Computed values

LiAlSi2O6 in C222, No. 21 | r2SCAN+D4 | magnetization M 0.0 Bohr magnetons per atom
BaLaAuSn in F-43m, No. 216 | DFT (PBE) | magnetization M 0.0 Bohr magnetons per atom
In2Te3 in Cc | HSEsol | magnetization M 0.0 Bohr magnetons per atom
Ca2ZnAl2N4 in P63/mmc, No. 194 | r2SCAN meta-GGA | magnetization M 0.0 Bohr magnetons per atom